Computed values

CaAu2 [P63/mmc] / r²SCAN / unscreened plasma energy of free electrons 5.37 eV / least unscreened plasma energy over polarisations 4.62 eV / lowest plasmon 8.43 eV / plasmonic quality −ε1/ε2 at 633 nm 0.29 / sunlight absorbed by an opaque piece 42 % / daylight through a 10 nm film 37 %
Zr2PdAs2 [P63/mmc] / r²SCAN / colour CIELAB (L*) 77 / colour CIELAB (a*) -2 / colour CIELAB (b*) 6 / colour CIELAB (C*) 6
PbFe2(AsO4)2(OH)2 [C2/m] / r2SCAN+U and HSE06 / electronic permittivity 3.94 / ionic permittivity 14.1 / refractive index 1.99 / birefringence 0.098 / reflectance below the gap 0.109 / electronic polarisability 23.4 Å³ per formula unit [expt.: PbFe2(AsO4)2(OH)2 (carminite, Cccm): refractive index 2.06 (at 589 nm, greatest principal value), size of the birefringence 0.01 (single crystal, at 589 nm)]
SrPt4Ge12 [Im-3] / r²SCAN / electrons per atom (filled shells, Pt 5d) 8.9 / band centre from the Fermi level (filled shells, Pt 5d) -3.81 eV / electrons per atom (filled shells, Ge 4s) 1.5 / band centre from the Fermi level (filled shells, Ge 4s) -8.17 eV / electrons per atom (filled shells, Ge 4p) 2.6 / band centre from the Fermi level (filled shells, Ge 4p) -3.17 eV
R3m NiS(02-21) on R-3c InBO3(10-11) / r2SCAN+rVV10 with HSE06 band edges (remark: this method failed a lab check: a barrier's change between two metals on one substrate) / electron barrier 1.48 eV / hole barrier 3.28 eV
CdCoCl4 [C2/m] / r2SCAN+U+rVV10 / mean Bader charge (Cd) 1.21 e / mean Bader charge (Co) 1.27 e / mean Bader charge (Cl) -0.62 e
MgCd2ZnO4 [Pm] / GGA-PBEsol / bulk modulus 117 GPa
hexagonal gallium mononitride, B(Ga)–F(i) / HSE (remark: B_Ga–F_i(+1) can rearrange into a lower defect; B_Ga–F_i can rearrange into a lower defect; the host may rearrange around B_Ga–F_i(+1)) / net spin moment (charge +1) 2 μB